crystal & symmetry & system & functional & result & lab value \\
\hline
BaRh(BO3)2 & R-3 & - & r2SCAN & vibrational entropy at 50 K 16 J/(mol K); vibrational entropy at 100 K 50 J/(mol K); vibrational entropy at 200 K 118 J/(mol K); vibrational entropy at 298 K 175 J/(mol K); vibrational entropy at 600 K 308 J/(mol K); vibrational entropy at 1000 K 423 J/(mol K) & - \\
LiIrTeO6 & P-31c & - & r2SCAN & energy above the ground-state hull 55 meV per atom; atomization energy per atom 4.24 eV/atom; D(EF) 0.19 per eV per atom; unrenormalised electronic heat capacity coefficient 4.05 mJ/(mol K²); mass per unit volume 6.66 g/cm^3; E_form (SOC) -1.127 eV/atom & - \\
La3SbO4Cl4 & Pmm2 & - & r2SCAN & vibrational entropy at 50 K 31 J/(mol K); vibrational entropy at 100 K 108 J/(mol K); vibrational entropy at 200 K 246 J/(mol K); vibrational entropy at 298 K 347 J/(mol K); vibrational entropy at 600 K 542 J/(mol K); vibrational entropy at 1000 K 692 J/(mol K) & - \\
SrBa5 & Cm & - & r2SCAN & energy above the ground-state hull 0.0 meV per atom; atomization energy per atom 2.06 eV/atom; D(EF) 0.38 per eV per atom; unrenormalised electronic heat capacity coefficient 5.40 mJ/(mol K²); mass per unit volume 3.28 g/cm^3 & - \\
Co2MoTi3 & - & (101)-oriented slab, approximately 9 Å thick, {310} in cubic notation, with iridium replacing the outermost cobalt & PBEsol+DMFT & electronic specific heat coefficient Cel/T 27.348 mJ/(mol K²) & - \\
MoWNb4 & Cmmm & - & r2SCAN & energy above the ground-state hull 8 meV per atom; atomization energy per atom 6.62 eV/atom; D(EF) 0.90 per eV per atom; unrenormalised electronic heat capacity coefficient 12.78 mJ/(mol K²); mass per unit volume 10.5 g/cm^3; E_form (SOC) -0.056 eV/atom & - \\
Pt6MnMg5 & Immm & - & r2SCAN & energy above the ground-state hull 12 meV per atom; atomization energy per atom 4.70 eV/atom; D(EF) 0.22 per eV per atom; unrenormalised electronic heat capacity coefficient 6.2 mJ/(mol K²); mass per unit volume 12.13 g/cm^3; E_form (SOC) -0.837 eV/atom & - \\
BaZnSbH & P4/nmm & - & r2SCAN & energy above the ground-state hull 129 meV per atom; atomization energy per atom 2.79 eV/atom; D(EF) 0.09 per eV per atom; unrenormalised electronic heat capacity coefficient 0.84 mJ/(mol K²); mass per unit volume 5.64 g/cm^3; E_form (SOC) -0.691 eV/atom & - \\
Th3Ni5 & P-62m & - & r2SCAN & energy above the ground-state hull 1 meV per atom; atomization energy per atom 5.54 eV/atom; D(EF) 0.57 per eV per atom; unrenormalised electronic heat capacity coefficient 10.72 mJ/(mol K²); mass per unit volume 11.21 g/cm^3; E_form (SOC) -0.432 eV/atom & - \\
PdSc & Cmcm & - & r2SCAN & energy above the ground-state hull 35 meV per atom; atomization energy per atom 4.94 eV/atom; D(EF) 0.67 per eV per atom; unrenormalised electronic heat capacity coefficient 3.14 mJ/(mol K²); mass per unit volume 6.76 g/cm^3 & PdSc (CsCl type, Pm-3m): Sommerfeld coefficient 3.68 mJ/(mol K²) \\
Ga4Rh5Y2 & Fmmm & - & r2SCAN & energy above the ground-state hull 78 meV per atom; atomization energy per atom 5.05 eV/atom; D(EF) 0.46 per eV per atom; unrenormalised electronic heat capacity coefficient 11.9 mJ/(mol K²); mass per unit volume 8.25 g/cm^3 & - \\
terbium niobate (TbNbO4) & C2/c & - & r2SCAN, harmonic, at constant volume & harmonic heat capacity CV at 298 K (r2SCAN) 113.4 J/(mol K) & - \\